Computed values

Calculations on ThAuSi in P-6m2, hexagonal with r2SCAN meta-GGA yield a cell volume V of 66.84 Å³ and a number of atoms in the cell of 3. Calculations on Au2AgCu2Zn2 in C2/m, monoclinic with PET-OMAD-S (machine-learned potential) yield a unit cell volume (Z = 2) of 199.9 Å³. Calculations on RhPb2 in I4/mcm, tetragonal with r2SCAN meta-GGA yield a unit cell volume of 265.8 Å³, a number of formula units Z of 4 and a volume per atom of 22.15 Å³. With r2SCAN meta-GGA, we obtain for InAs3O9 in Cc, monoclinic a unit cell volume (Z = 4) of 764.4 Å³.